Within a fit to the RPA's screening (on r2SCAN's bands), monoclinic CsSbSe₂ (P2₁/c) is found to have a range-separation parameter μ of 1.13 Å⁻¹.
Within a fit to the RPA's screening (on r2SCAN's bands), orthorhombic YAlGeO₅ (Pbam) is found to have a range-separation parameter μ of 1.47 Å⁻¹.